{"compound": "gallium orthophosphate (GaPO4)", "space_group": "No. 82", "method": "PW91", "cell volume V [Å³]": 178.4, "number of atoms in the cell": 12}
{"compound": "Sr3Li", "space_group": "No. 221", "method": "DFT-LDA", "volume of the conventional unit cell (4 atoms) [Å³]": 169.7, "volume per atom [Å³]": 42.42}